Crystal; Space group; Case; Theory; Remark; Result; measured
whewellite (CaC2O4·H2O); -; -; r2SCAN+rVV10 shifted to the HSE06 gap; -; "n∞ 1.60; high-frequency dielectric constant ε∞ 2.56; 589 nm refractive index 1.62; Δn(λ → ∞) 0.160; Δn(589 nm) 0.171; Abbe number 52"; refractive index 1.649 (whewellite, at 589 nm, greatest principal value)
Sc4Te3Se; Cmmm; -; DFT (r2SCAN); -; "bare plasma frequency ωpl 2.85 eV; rms band velocity at the Fermi level 3.49 ×10⁵ m/s; resistivity–mean free path product (ρλ) 22.7 ×10⁻¹⁶ Ω m²; lowest Drude plasma frequency 2.25 eV; plasma frequency along the direction where it is highest 3.56 eV; ρλ product along the best axis 15.8 ×10⁻¹⁶ Ω m²"; -
RbTaMoO6; Imma; -; DFT (r2SCAN); -; "C11 260 GPa; C12 46.4 GPa; C13 75.5 GPa; C22 240 GPa; C23 68.6 GPa; C33 216 GPa"; -
AuIn5Se8; C2; -; r2SCAN + spin-orbit coupling; -; "energy separation of the spin-split valence bands 2 meV; valence-band spin-splitting strength αv 0.43 eV Å; SOC-induced conduction-band spin splitting 0.00 meV; spin-splitting parameter α of the conduction band 0.13 eV Å"; -
2H-MoTe2; P63/mmc; Mo on Te's site; r2SCAN+rVV10 with HSE06 band edges; -; "(+/0) donor level above the valence band 0.51 eV; (+/0) donor level below the conduction band 0.68 eV; (0/-) acceptor level above the valence band 0.66 eV; (0/-) acceptor level below the conduction band 0.53 eV"; -
Rb3ScNp2S6; C2/m; -; r2SCAN+rVV10; -; "energy above the convex hull 12 meV per atom; E_coh 4.86 eV/atom; crystal density 4.95 g/cm3; DFT+SOC formation energy -1.887 eV/atom"; -
MgV2Ru3; P4/mmm; -; DFT (r2SCAN); -; "C11 391 GPa; C12 137 GPa; C13 107 GPa; C33 298 GPa; C44 101 GPa; C66 113 GPa"; -
Fe2CoPt2Ni; P4mm; -; r2SCAN+rVV10; doubtful: it includes the strain energy of another functional's geometry; E_f -0.17 eV/atom; -
NiTe; P4/nmm; -; r2SCAN with spin-orbit coupling, self-consistent; -; "magnetic anisotropy constant K (r²SCAN, self-consistent) -0.13 MJ/m³; self-consistent r2SCAN magnetic anisotropy energy per magnetic atom -0.035 meV"; -
K2UTaO6; Fm-3m; -; hybrid DFT (HSE06); -; theoretical minimum vertical gap between the valence and conduction bands 3.79 eV; -
Mg8PtIn5; I-4m2; -; DFT (r2SCAN); -; "absorptive part of the interband relative permittivity at 3 eV 8.2; absorptive part of the interband relative permittivity at 5 eV 2.2"; -
NaLuSb2O6; R3; -; DFT (r2SCAN); doubtful: two programs disagree under PBEsol; "c lattice constant 16.34 Å; Sb-site bond length averaged over the 6 nearest neighbours 2.254 Å"; -